First-principles data

a-Al0.8Zr0.2O1.37N0.15 deposited on 4H-SiC by r2SCAN (remark: a learned potential made the glass) -> gate dielectric density 3.45 g/cc, ε_inf (insulator) 3.20
a-Zr0.8Al0.2O1.9 deposited on GaN by r2SCAN (remark: a learned potential made the glass) -> gate dielectric density 4.822 g/cc, ε_inf (insulator) 4.134
amorphous Ta1O1.82N0.45 on monolayer WS2 by r2SCAN (remark: a learned potential made the glass; this method failed its lab check) -> gate dielectric density 7.367 g/cc, ε_inf (insulator) 4.704